DFT results

| Formula | Space group | Method | Result |
|---|---|---|---|
| BaSiS3 | P212121 | r2SCAN+rVV10 | density ρ 3.49 g/cc; E_coh 4.82 eV per atom |
| LiYCoN2 | P21/c | DFT (r2SCAN) | density ρ 5.35 g/cc; energy relative to competing phases 80 meV per atom; E_coh 4.87 eV per atom |